Calculated properties

Compound & Case & Theory & Height between the outermost atoms [Å] & Mean outward shift of the defect site's first shell of neighbours [Å] & Largest shift of a host atom [Å] \\
\hline
ordered InSe$_{0.75}$S$_{0.25}$ & neutral V$_\text{In}$ center (site 8 of 8) in a sheet, 32-site supercell & DFT (r2SCAN) & 5.726 & -0.432 & 1.498 \\